Ca2MnN2 (C2/m); DFT (PBEsol) (remark: not the ground state); density: 3.660 g/cm³; mean distance to the nearest neighbour: 2.023 Å; lattice constant a: 10.70 Å; lattice constant b: 4.936 Å; lattice constant c: 6.462 Å; β of the conventional cell: 119.9 °
Hf₃Co₃SnSb₂ (Imm2); r2SCAN meta-GGA; density: 10.75 g/cm³; energy above competing phases: 26 meV/atom; cohesive energy: 5.19 eV/atom; states at Fermi level: 0.84 per eV per atom